Calculated properties

r²SCAN predicts that B4 Ta1 Zr1 (space group P6/mmm, hexagonal) has an entropy (298.15 K) of 81.84 J/(mol K). r²SCAN predicts that Al1 Mg3 Sr4 (space group P4/mmm, tetragonal) has an energy above the hull (EAH) of 62 meV/atom, a cohesive energy of 2.05 eV atom⁻¹, a Fermi-level density of states of 0.77 per eV per atom, an unrenormalised electronic heat capacity coefficient of 14.56 mJ/(mol K²) and a ρ of 2.65 g/cc. r2SCAN+rVV10 predicts that Pd1 S2 Se1 Si1 (space group C2/m, monoclinic) has a S_vib(50 K) of 15.0 J/(mol K), a S_vib(100 K) of 44.5 J/(mol K), a S_vib(200 K) of 97.5 J/(mol K), a S_vib(298 K) of 138.0 J/(mol K), a S_vib(600 K) of 218.5 J/(mol K) and a S_vib(1000 K) of 281.0 J/(mol K). r²SCAN gives La5FeZn2 (space group Pbam) an energy above the hull (EAH) of 103 meV/atom, a cohesive energy of 3.49 eV atom⁻¹, a Fermi-level density of states of 0.79 per eV per atom, an unrenormalised electronic heat capacity coefficient of 14.88 mJ/(mol K²) and a ρ of 6.40 g/cc. r²SCAN predicts that Fe4 Ir1 Rh15 (space group P4/mmm, tetragonal) has an energy above the hull (EAH) of 21 meV/atom, a cohesive energy of 5.45 eV atom⁻¹, a Fermi-level density of states of 0.87 per eV per atom, an unrenormalised electronic heat capacity coefficient of 41.2 mJ/(mol K²), a ρ of 12 g/cc and an E_form (SOC) of -0.086 eV atom⁻¹. r²SCAN predicts that Zr5TiIn6 (space group Immm) has an energy above the hull (EAH) of 8 meV/atom, a cohesive energy of 4.36 eV atom⁻¹, a Fermi-level density of states of 0.58 per eV per atom, an unrenormalised electronic heat capacity coefficient of 16.3 mJ/(mol K²) and a ρ of 7.67 g/cc. r²SCAN predicts that Au1 Mg2 Sr1 (space group Cmcm, orthorhombic) has a S_vib(50 K) of 24.4 J/(mol K), a S_vib(100 K) of 63.6 J/(mol K), a S_vib(200 K) of 121.2 J/(mol K), a S_vib(298 K) of 158.4 J/(mol K), a S_vib(600 K) of 226.4 J/(mol K) and a S_vib(1000 K) of 277.2 J/(mol K). r²SCAN predicts that F10 Ra4 Rb1 (space group I4/mmm, tetragonal) has an energy above the hull (EAH) of 58 meV/atom, a cohesive energy of 4.63 eV atom⁻¹, a Fermi-level density of states of 0.96 per eV per atom, an unrenormalised electronic heat capacity coefficient of 34.0 mJ/(mol K²), a ρ of 5.96 g/cc and an E_form (SOC) of -3.616 eV atom⁻¹. PBEsol+DMFT predicts that Ni1 W1 (space group Pm3̄m, cubic) has a Sommerfeld coefficient γ of 7.386 mJ/(mol K²). PBEsol+DMFT gives Ni1 Pd1 Se2 (space group Pnnm, orthorhombic) a Sommerfeld coefficient γ of 5.912 mJ/(mol K²). harmonic phonons in HSE06 (as a correction to r2SCAN's) gives AcNbO4 (space group I41/a) (element: O) a HSE06 ratio of the top to the bottom of the first phonon gap (1 if gapless) of 1.43, an E_ZPE from HSE06 phonons of 62.1 meV/atom, a vibrational entropy at 298 K (HSE06) of 139.8 J/(mol K), a lattice heat capacity at 298 K from HSE06 harmonic phonons of 117.0 J/(mol K), a centroid of the O partial phonon DOS (HSE06) of 407 cm⁻¹ and a HSE06 mean force constant of O of 205 N/m. r2SCAN+U gives orthorhombic DyFeO₃ a S_vib(50 K) of 7.0 J/(mol K), a S_vib(100 K) of 25.0 J/(mol K), a S_vib(200 K) of 66.0 J/(mol K), a S_vib(298 K) of 101.5 J/(mol K), a S_vib(600 K) of 178.0 J/(mol K) and a S_vib(1000 K) of 239.5 J/(mol K).